Calculated properties

In₃Pt₇ (C2/m), at a pressure of 2.5 GPa / r2SCAN meta-GGA / a-axis lattice constant: 14.52 angstrom / b: 4.065 angstrom / c-axis lattice parameter: 5.699 angstrom / density: 17.36 g cm⁻³ / average nearest-neighbour interatomic distance: 2.787 angstrom / shortest Pt–neighbor distance in the first coordination shell: 2.752 angstrom
PbHg3Te4 (I-42m) / DFT-LDA (remark: doubtful: the gap is so narrow that the bands may be inverted) / harmonic mean of the directional hole effective masses: 0.637 m₀
Al₂MoO₁₀Te₂ (Pnma) / r2SCAN meta-GGA / energy above the hull (EAH): 0.0 meV per atom / cohesive energy: 5.16 eV atom⁻¹ / density: 4.87 g cm⁻³ / formation enthalpy with spin-orbit coupling: -2.097 eV atom⁻¹
Mn₂Na₃S₆U (C2/m) / r2SCAN meta-GGA / NV (300 K): 3.1e+20 cm^-3 / valence-band separation Ev1 − Ev2 within the VBM spin channel: 0.03 eV / energy distance to the opposite-spin VBM: 0.00 eV
CsTc3Se4Br2 (P21/c) / r²SCAN+rVV10 shifted to the HSE06 gap / index of refraction at 589 nm for light polarized 23° from the c-axis: 2.92 / refractive index nb at 589 nm: 3.35 / refractive index for 589 nm light polarised at an angle of 49° to the a-axis: 3.48
CaMg₂Sb₂ (P3̄m1), +1% biaxial strain parallel to (0001) / GLLB-SC / harmonic mean of the directional hole effective masses: 0.260 m₀
gallium monoxide (GaO) (Pbca) / r²SCAN+rVV10 / magnetic moment per atom: 0.00 μB per atom
Ge₃KN₃ (P2₁/c) / r2SCAN meta-GGA / formation energy from the elements: -0.14 eV atom⁻¹
Tl3BSe3 (P21/m), interstitial H, in the growth that favours it most / r²SCAN+rVV10 with HSE06 band edges / defect formation energy E^f for a mid-gap Fermi level: 0.83 eV
ordered Cd₀.₈Zn₀.₂O(210) (I4̄) / r2SCAN meta-GGA / valence band maximum below the vacuum level: 5.78 eV
Ge₂Mg₇Pt (P3m1) / r2SCAN meta-GGA / volume-specific absorption cross-section σ_abs/V of a small sphere in H₂O (400–700 nm): 8.7 μm²/μm³ / volume-specific absorption cross-section σ_abs/V of a small sphere in H₂O (700–1350 nm): 7.2 μm²/μm³
wurtzite aluminum nitride (P6₃mc), B_N center / HSE06 hybrid DFT / full width at half maximum of the emission band at 300 K for hole capture at charge -1: 0.60 eV